According to r2SCAN+U and HSE06, Sr4FeMoO8 (C2/m) has an ωLO,max of 795 1/cm.
According to r2SCAN and r2SCAN+rVV10, BiAgBaTe3 (#11) has an ωLO,max of 144 1/cm.
At the r²SCAN level, RhPSe (#198) shows an ωLO,max of 408 1/cm.
At the r²SCAN level, TiYSbO6 (#149) shows an ωLO,max of 731 1/cm.
According to r²SCAN, PdSe (P42/mbc) has an ωLO,max of 266 1/cm.
At the r2SCAN and HSE06 level, SnMnLi2S4 (#7) shows an ωLO,max of 416 1/cm.
According to r2SCAN and HSE06, MnAl2Se2S2 (C2) has an ωLO,max of 472 1/cm.
At the r2SCAN and HSE06 level, Ba2CuZnO4 (P4/mmm) shows an ωLO,max of 814 1/cm.